Computed values

P₂Se in P2₁/m, monoclinic, at a temperature of 300 K by r2SCAN+rVV10 -> lattice thermal conductivity 8.8 W/(m K), isotopically pure lattice thermal conductivity 9.1 W/(m K), lattice thermal conductivity in 100 nm grains 5.8 W/(m K), lattice thermal diffusivity 5.1 mm²/s, isochoric heat capacity 1.72 MJ/(m³ K), heat capacity weighted anharmonic linewidth percent of frequency 0.87
Bi2CuO4 in P4/ncc, at 300 K by r²SCAN -> lattice thermal conductivity 5.0 W/(m K), isotopically pure lattice thermal conductivity 5.0 W/(m K), lattice thermal conductivity in 100 nm grains 3.1 W/(m K), lattice thermal diffusivity 2.2 mm²/s, isochoric heat capacity 2.28 MJ/(m³ K), heat capacity weighted anharmonic linewidth percent of frequency 2.5
Hf5Si4 in P41212, at 300 K by r²SCAN (remark: metallic, and in good metals electrons carry most of the heat; the lattice part leaves out scattering by electrons, so may be too high) -> lattice thermal conductivity (a) 10 W/(m K), lattice thermal conductivity (b) 10 W/(m K), lattice thermal conductivity (c) 7.6 W/(m K)
SrBi2O6 in P63/mcm, at 600 K by r²SCAN -> lattice thermal conductivity (a) 3.4 W/(m K), lattice thermal conductivity (b) 3.4 W/(m K), lattice thermal conductivity (c) 1.7 W/(m K)
copper iron indium selenide (CuFe₂InSe₄) in I-42m, tetragonal, at a temperature of 300 K by r²SCAN -> lattice thermal conductivity 7.7 W/(m K), isotopically pure lattice thermal conductivity 7.8 W/(m K), lattice thermal conductivity in 100 nm grains 3.7 W/(m K), lattice thermal diffusivity 4.6 mm²/s, isochoric heat capacity 1.68 MJ/(m³ K), heat capacity weighted anharmonic linewidth percent of frequency 1.7
KPtIO₆ in P312, trigonal, at a temperature of 600 K by r²SCAN -> lattice thermal conductivity 3.8 W/(m K), isotopically pure lattice thermal conductivity 3.8 W/(m K), lattice thermal conductivity in 100 nm grains 3.0 W/(m K), lattice thermal diffusivity 1.6 mm²/s, isochoric heat capacity 2.44 MJ/(m³ K), heat capacity weighted anharmonic linewidth percent of frequency 2.6
magnesium mercury oxide (MgHgO₂) in C2/c, monoclinic, at a temperature of 300 K by r²SCAN -> lattice thermal conductivity 12 W/(m K), isotopically pure lattice thermal conductivity 12 W/(m K), lattice thermal conductivity in 100 nm grains 8.5 W/(m K), lattice thermal diffusivity 4.8 mm²/s, isochoric heat capacity 2.58 MJ/(m³ K), heat capacity weighted anharmonic linewidth percent of frequency 2.3
In2VO5 in Pna21, at 300 K by r2SCAN+U -> lattice thermal conductivity (a) 5.3 W/(m K), lattice thermal conductivity (b) 4.1 W/(m K), lattice thermal conductivity (c) 5.5 W/(m K)